Simulation summary

When FeSn₂ (No. 123) is calculated with PBEsol+DMFT, the coefficient of the T-linear term in the electronic heat capacity is 22.407 mJ/(mol K²).
We ran PBEsol+DMFT on MgTi2B6 (P6/mmm) and found that its coefficient of the T-linear term in the electronic heat capacity is 4.518 mJ/(mol K²).
When PtNi₃S₆ (No. 148) (R3̄ ordered phase, 12% dissimilar pairs) is calculated with PBEsol+DMFT, the coefficient of the T-linear term in the electronic heat capacity is 16.31 mJ/(mol K²).
When Sn₂TiTe₂Se₄ (No. 12) (ε_biax = -1% in the (001) plane) is calculated with PBEsol+DMFT, the coefficient of the T-linear term in the electronic heat capacity is 9.153 mJ/(mol K²).
When the NiCu₄ (110) surface (No. 87) (thickness t = 11.9 Å) is calculated with PBEsol+DMFT, the coefficient of the T-linear term in the electronic heat capacity is 6.470 mJ/(mol K²).
We ran PBEsol+DMFT on Ca₂MgCoRh (No. 15) and found that its coefficient of the T-linear term in the electronic heat capacity is 38.480 mJ/(mol K²).
When Zr₃Ti₃Ge₂As (No. 189) is calculated with PBEsol+DMFT, the coefficient of the T-linear term in the electronic heat capacity is 8.676 mJ/(mol K²).
We ran PBEsol+DMFT on Ti4ZnInO2 (P-6m2) (-2.4% biaxial strain in the (10-10) plane) and found that its coefficient of the T-linear term in the electronic heat capacity is 18.904 mJ/(mol K²).
When YNiS₃ (No. 62) is calculated with PBEsol+DMFT, the coefficient of the T-linear term in the electronic heat capacity is 6.285 mJ/(mol K²).
When CaNi₃Al₂ (No. 191) is calculated with PBEsol+DMFT, the coefficient of the T-linear term in the electronic heat capacity is 4.878 mJ/(mol K²).
We ran PBEsol+DMFT on the (10-10) surface of Ca6NiSb2 (P-62m) (14.2 Å film) and found that its coefficient of the T-linear term in the electronic heat capacity is 9.045 mJ/(mol K²).
We ran PBEsol+DMFT on HfMn₂Co₂Zn (No. 115) (m/n superlattice, m = 2, n = 2) and found that its coefficient of the T-linear term in the electronic heat capacity is 44.904 mJ/(mol K²).
We ran PBEsol+DMFT on CdI2-type VTe₂ (ε_biax = +1.5% in the (0001) plane) and found that its coefficient of the T-linear term in the electronic heat capacity is 17.268 mJ/(mol K²).
We ran PBEsol+DMFT on Ni₃S (No. 63) (ε_biax = +1.5% in the (001) plane) and found that its coefficient of the T-linear term in the electronic heat capacity is 14.632 mJ/(mol K²).
When Cr4ZnC2P (P-6m2) is calculated with PBEsol+DMFT, the coefficient of the T-linear term in the electronic heat capacity is 17.664 mJ/(mol K²).
We ran PBEsol+DMFT on V₂Se (No. 129) and found that its coefficient of the T-linear term in the electronic heat capacity is 7.137 mJ/(mol K²).
We ran PBEsol+DMFT on the V₅Co₈ (101̄1) surface (No. 166) (thickness t = 3.9 Å) and found that its coefficient of the T-linear term in the electronic heat capacity is 152.0 mJ/(mol K²).
We ran PBEsol+DMFT on NiZn₃ (No. 139) and found that its coefficient of the T-linear term in the electronic heat capacity is 2.772 mJ/(mol K²).
When Ti₃AlC (No. 166) is calculated with PBEsol+DMFT, the coefficient of the T-linear term in the electronic heat capacity is 7.930 mJ/(mol K²).
When HfTiCu₃ (No. 99) is calculated with PBEsol+DMFT, the coefficient of the T-linear term in the electronic heat capacity is 9.170 mJ/(mol K²).
When Co₃Ni (No. 221) is calculated with PBEsol+DMFT, the coefficient of the T-linear term in the electronic heat capacity is 83.04 mJ/(mol K²).
When TiRuAl₂ (No. 225) is calculated with PBEsol+DMFT, the coefficient of the T-linear term in the electronic heat capacity is 13.668 mJ/(mol K²).
When ScCoFeGe₂ (No. 119) is calculated with PBEsol+DMFT, the coefficient of the T-linear term in the electronic heat capacity is 8.165 mJ/(mol K²).
We ran PBEsol+DMFT on NbAu₈ (No. 139) and found that its coefficient of the T-linear term in the electronic heat capacity is 15.057 mJ/(mol K²).
We ran PBEsol+DMFT on HfCrIr₆ (No. 123) and found that its coefficient of the T-linear term in the electronic heat capacity is 16.352 mJ/(mol K²).
We ran PBEsol+DMFT on the YFeGe (100) surface (No. 139) (thickness t = 6.0 Å) and found that its coefficient of the T-linear term in the electronic heat capacity is 22.086 mJ/(mol K²).
We ran PBEsol+DMFT on Mo₃Si₄ (No. 139) and found that its coefficient of the T-linear term in the electronic heat capacity is 4.207 mJ/(mol K²).
We ran PBEsol+DMFT on IrCo₂CuAl₄ (No. 166) and found that its coefficient of the T-linear term in the electronic heat capacity is 16.456 mJ/(mol K²).
We ran PBEsol+DMFT on Rh₂ZnSi (No. 123) and found that its coefficient of the T-linear term in the electronic heat capacity is 3.408 mJ/(mol K²).
We ran PBEsol+DMFT on MoNbS2Se2 (Amm2) and found that its coefficient of the T-linear term in the electronic heat capacity is 7.728 mJ/(mol K²).
We ran PBEsol+DMFT on CaCoSb₂ (No. 129) (at a pressure of 2 GPa) and found that its coefficient of the T-linear term in the electronic heat capacity is 13.228 mJ/(mol K²).
When Co4AgIr (P4/mmm) is calculated with PBEsol+DMFT, the coefficient of the T-linear term in the electronic heat capacity is 101.58 mJ/(mol K²).